Formula  Symmetry  Method  Remark  Total magnetic moment [μB/formula unit]
ZnAl₂GeSb₄  I4̄2m  r2SCAN  -  0.00
InBO₂  R3̄c  r2SCAN  -  0.00
Rh₃Ni  Pm3̄m  v2-sregTM  -  2.21
TaSbO₄F₂  Imma  r2SCAN  -  0.00
MgRu3Sb3  P61  r²SCAN+rVV10  -  0.00
BiNiNbO₅  P1̄  r²SCAN+U  -  0.00
Al₇GeW₁₂O₄₈  P1  r2SCAN  -  0.00
CaNpVO₆  P2₁/c  r²SCAN+U  -  0.00
Fe₂Co₃PdNi₂  Cmmm  PBEsol  another spin order may be lower  11.81
L12 PtNi3  Pm-3m  PBE  -  2.50
CdBrF  P4/nmm  r2SCAN  -  0.00
Ba2CoSbO6  Fm-3m  r²SCAN-L  not the ground state  4.00
AuSe₂Br₆  P1̄  r²SCAN+rVV10  -  0.00
V₂SnO₆  R3m  PBE+U  -  0.00
Li2BaGeS4  I-42m  PBE0  -  0.00
AgRuF₇  C2/m  r2SCAN  -  0.00
tetragonal KO₂  -  r²SCANh  -  1.00
LiRaF₃  P6₃/mmc  r²SCAN0  -  0.00
CsLiCrO₄  F4̄3m  r2SCAN  -  0.00
La₂NiIrO₆  P2₁/c  r²SCAN+U  -  1.0
HfMnIr₂  Fm3̄m  PBEsol+SOC  -  4.84
Ni5CuZn2  Pbam  r2SCAN  -  2.15
FeCrTe  F4̄3m  PBEsol  -  2.00
Ca₂Mn₂PdAs₃  P6₃/mmc  r2SCAN  -  0.00